Computed values

| crystal | space group | case | method | result |
|---|---|---|---|---|
| FeB-type YNi | - | - | DFT-r2SCAN | density 6.10 g/cm³; energy above competing phases -27 meV/atom; cohesive energy 4.76 eV/atom; states at Fermi level 0.70 per eV per atom |
| Y2MnZrS6 | No. 146 | +1.6% biaxial strain in the (10-10) plane | PBEsol+DMFT | largest lasting moment of a d shell in the paramagnet 4.771 μB; largest instantaneous moment of a d shell 4.796 μB |